Calculated properties

Compound & Symmetry & Functional & Result \\
\hline
Mn$_2$PbKBr$_8$ & P$\bar{3}$, No. 147 & r²SCAN+U+rVV10 & absolute local spin moment on Mn including SOC 4.31 Bohr magnetons; total spin magnetic moment with spin-orbit coupling 9.02 μB per formula unit \\
C15 Ni$_2$Pu & - & r2SCAN meta-GGA & absolute local spin moment on Pu including SOC 4.40 Bohr magnetons \\
U$_2$SrS$_6$ & P$\bar{3}$1m, No. 162 & r²SCAN+rVV10 & absolute local spin moment on U including SOC 1.08 Bohr magnetons \\
CrAlTe$_4$ & P2/m, No. 10 & r²SCAN+rVV10 & absolute local spin moment on Cr including SOC 2.99 Bohr magnetons \\
PaSrCl$_6$ & R$\bar{3}$, No. 148 & r²SCAN+rVV10 & absolute local spin moment on Pa including SOC 0.86 Bohr magnetons; total spin magnetic moment with spin-orbit coupling 0.93 μB per formula unit \\
NpKCl$_5$ & C2/c, No. 15 & r²SCAN+U & absolute local spin moment on Np including SOC 2.70 Bohr magnetons \\
TiNpCl$_6$ & C2/m, No. 12 & r²SCAN+U+rVV10 & absolute local spin moment on Np including SOC 3.47 Bohr magnetons; absolute local spin moment on Ti including SOC 0.90 Bohr magnetons; total spin magnetic moment with spin-orbit coupling 4.88 μB per formula unit \\
SrLa2PuAs4 & P2/m & r²SCAN+rVV10 & absolute local spin moment on Pu including SOC 4.30 Bohr magnetons \\
K3PaU2S6 & C2/m & r²SCAN+rVV10 & absolute local spin moment on Pa including SOC 1.01 Bohr magnetons; absolute local spin moment on U including SOC 2.39 Bohr magnetons \\
RuMgBiO$_6$ & P$\bar{3}$1c, No. 163 & r2SCAN meta-GGA & absolute local spin moment on Ru including SOC 1.37 Bohr magnetons \\
Ru$_2$MnTa & P4/mmm, No. 123 & r2SCAN meta-GGA & absolute local spin moment on Mn including SOC 3.70 Bohr magnetons; absolute local spin moment on Ru including SOC 0.18 Bohr magnetons; total spin magnetic moment with spin-orbit coupling 4.00 μB per formula unit \\
PuTl$_2$KF$_6$ & P$\bar{1}$, No. 2 & r²SCAN+U & absolute local spin moment on Pu including SOC 4.21 Bohr magnetons; total spin magnetic moment with spin-orbit coupling 4.86 μB per formula unit \\
ReAg$_2$CsBr$_8$ & P$\bar{1}$, No. 2 & r²SCAN+rVV10 & absolute local spin moment on Re including SOC 1.76 Bohr magnetons; total spin magnetic moment with spin-orbit coupling 2.49 μB per formula unit \\
ZrNpCe$_2$N$_6$ & P2$_1$/c, No. 14 & r2SCAN meta-GGA & absolute local spin moment on Np including SOC 0.96 Bohr magnetons \\
Mo$_2$PuCsO$_8$ & P$\bar{3}$m1, No. 164 & r²SCAN+U & absolute local spin moment on Pu including SOC 4.21 Bohr magnetons; total spin magnetic moment with spin-orbit coupling 4.85 μB per formula unit \\
PuCuRbS$_3$ & Cmcm, No. 63 & r²SCAN+rVV10 & absolute local spin moment on Pu including SOC 3.89 Bohr magnetons; total spin magnetic moment with spin-orbit coupling 3.86 μB per formula unit \\
Bi$_2$GdO$_4$I & P4/mmm, No. 123 & r2SCAN meta-GGA & absolute local spin moment on Gd including SOC 6.86 Bohr magnetons \\
AuCeBaTeSe$_2$ & Cmcm, No. 63 & r²SCAN+rVV10 & absolute local spin moment on Ce including SOC 1.01 Bohr magnetons; total spin magnetic moment with spin-orbit coupling 0.99 μB per formula unit \\
PdBiBa$_2$O$_6$ & C2/m, No. 12 & r2SCAN meta-GGA & absolute local spin moment on Pd including SOC 0.40 Bohr magnetons \\
IrRh$_2$Fe & Cm, No. 8 & r2SCAN meta-GGA & absolute local spin moment on Fe including SOC 3.26 Bohr magnetons \\
Au$_2$CuF$_{12}$ & C2/c, No. 15 & r2SCAN meta-GGA & absolute local spin moment on Cu including SOC 0.78 Bohr magnetons; total spin magnetic moment with spin-orbit coupling 1.00 μB per formula unit \\
SnSr$_3$N & P6$_3$/mmc, No. 194 & r²SCAN+rVV10 & absolute local spin moment on Sn including SOC 0.00 Bohr magnetons; total spin magnetic moment with spin-orbit coupling 0.00 μB per formula unit \\
Ga$_2$Pt$_8$Ni & C2/m, No. 12 & r2SCAN meta-GGA & absolute local spin moment on Ni including SOC 0.87 Bohr magnetons; total spin magnetic moment with spin-orbit coupling 1.11 μB per formula unit \\
Ag$_2$Pt$_5$Pd & I4/mmm, No. 139 & r2SCAN meta-GGA & absolute local spin moment on Pt including SOC 0.00 Bohr magnetons; total spin magnetic moment with spin-orbit coupling 0.00 μB per formula unit \\
FeZn$_2$SbO$_6$ & P2$_1$/m, No. 11 & r²SCAN+U & absolute local spin moment on Fe including SOC 4.01 Bohr magnetons \\
TlPuS2 & R-3m & r²SCAN+rVV10 & absolute local spin moment on Pu including SOC 4.54 Bohr magnetons \\
La3NpO7 & P-1 & r2SCAN meta-GGA & absolute local spin moment on Np including SOC 1.62 Bohr magnetons; total spin magnetic moment with spin-orbit coupling 1.86 μB per formula unit \\
PuBeLaN$_3$ & P$\bar{1}$, No. 2 & r2SCAN meta-GGA & absolute local spin moment on Pu including SOC 3.40 Bohr magnetons; absolute local spin moment on N including SOC 0.07 Bohr magnetons; total spin magnetic moment with spin-orbit coupling 3.84 μB per formula unit \\
PuNpK$_2$Br$_8$ & P$\bar{1}$, No. 2 & r²SCAN+rVV10 & absolute local spin moment on Np including SOC 3.60 Bohr magnetons; absolute local spin moment on Pu including SOC 4.63 Bohr magnetons; total spin magnetic moment with spin-orbit coupling 8.74 μB per formula unit \\
Pt$_3$Ni & Imm2, No. 44 & r2SCAN meta-GGA & absolute local spin moment on Ni including SOC 1.10 Bohr magnetons; absolute local spin moment on Pt including SOC 0.24 Bohr magnetons; total spin magnetic moment with spin-orbit coupling 1.75 μB per formula unit \\
Ni6Cu5Sn & Cmmm & r2SCAN meta-GGA & absolute local spin moment on Ni including SOC 0.13 Bohr magnetons; total spin magnetic moment with spin-orbit coupling 0.66 μB per formula unit \\
Al$_3$Cr$_4$W$_2$C$_3$ & C2/c, No. 15 & r2SCAN meta-GGA & absolute local spin moment on Cr including SOC 1.48 Bohr magnetons \\